Simulation summary

Compound; Space group; Case; Functional; Surface energy [J/m2]
tetragonal ordered MgSe₀.₂S₀.₈(114) slab; I4/mmm, no. 139; -; r²SCAN; 0.61
C2H7GdO8S; P-1; (01-1) surface, ending in O over H; r²SCAN+rVV10; 0.44